Within r2SCAN+rVV10, Tl2PtI4Br2 (C2/m) is found to have an average Bader volume per Tl atom of 31.6 Å³, an average Bader volume per Pt atom of 17.5 Å³, an average Bader volume per I atom of 39.6 Å³ and an average Bader volume per Br atom of 32.2 Å³.

Within DFT (r2SCAN), Ba2SrPt2 (C2/m) is found to have an average Bader volume per Ba atom of 33.6 Å³, an average Bader volume per Sr atom of 26.7 Å³ and an average Bader volume per Pt atom of 39.5 Å³.